First-principles data

With PET-OMAD-S (machine-learned potential), we obtain for GaAlBi2 [Pmm2] a Hill shear modulus of 19.36 GPa, a Hill-averaged Young's modulus of 50.22 GPa, a Voigt-Reuss-Hill Poisson ratio ν_VRH of 0.297, an aggregate compressional wave velocity VP of 3.164 km s⁻¹, an aggregate shear-wave velocity VS of 1.700 km s⁻¹ and a Debye temperature (elastic) of 178.2 K. With DFT-PBEsol, we obtain for Cu₄TiTe₄ [I4̄2m, No. 121] a Hill shear modulus of 29.06 GPa, a Hill-averaged Young's modulus of 75.68 GPa, an elastic modulus C11 of 89.67 GPa, an elastic modulus C12 of 47.31 GPa, an elastic modulus C13 of 50.41 GPa and an elastic modulus C33 of 99.92 GPa. With N12, we obtain for Sn₂PbCdTe₄ [Cmmm, No. 65] a Hill shear modulus of 20.03 GPa, a Hill-averaged Young's modulus of 51.96 GPa, a Voigt-Reuss-Hill Poisson ratio ν_VRH of 0.297, an aggregate compressional wave velocity VP of 3.114 km s⁻¹, an aggregate shear-wave velocity VS of 1.674 km s⁻¹ and a Debye temperature (elastic) of 177.2 K. Calculations on TiMoCo₃Pt₃ [P4̄m2, No. 115] with EAM (force field) yield a Hill shear modulus of 59.50 GPa, a Hill-averaged Young's modulus of 163.4 GPa, an elastic modulus C11 of 252.2 GPa, an elastic modulus C12 of 196.3 GPa, an elastic modulus C13 of 193.5 GPa and an elastic modulus C33 of 254.8 GPa. Calculations on AlNbO₄ [P2/c, No. 13] with DFT-PBEsol yield a Hill shear modulus of 91.95 GPa, a Hill-averaged Young's modulus of 240.9 GPa, a Voigt-Reuss-Hill Poisson ratio ν_VRH of 0.310, an aggregate compressional wave velocity VP of 8.102 km s⁻¹ and an aggregate shear-wave velocity VS of 4.253 km s⁻¹. With PET-OMat-S (machine-learned potential), we obtain for IrB₂ [Pmmn, No. 59] a Hill shear modulus of 66.53 GPa, a Hill-averaged Young's modulus of 184.2 GPa, a Voigt-Reuss-Hill Poisson ratio ν_VRH of 0.384, an aggregate compressional wave velocity VP of 5.340 km s⁻¹, an aggregate shear-wave velocity VS of 2.316 km s⁻¹ and a Debye temperature (elastic) of 367.2 K. With DFT-PBEsol, we obtain for Ba3PbZr2O9 [P-3m1] a Hill shear modulus of 84.23 GPa, a Hill-averaged Young's modulus of 212.6 GPa, an elastic modulus C11 of 258.1 GPa, an elastic modulus C12 of 90.55 GPa and an elastic modulus C13 of 98.10 GPa. With SevenNet-0 (machine-learned potential), we obtain for BaCaPBr [R3̄m, No. 166] a Hill shear modulus of 10.99 GPa, a Hill-averaged Young's modulus of 28.83 GPa, an elastic modulus C11 of 42.97 GPa, an elastic modulus C12 of 25.16 GPa, an elastic modulus C13 of 19.46 GPa and an elastic modulus C33 of 26.71 GPa.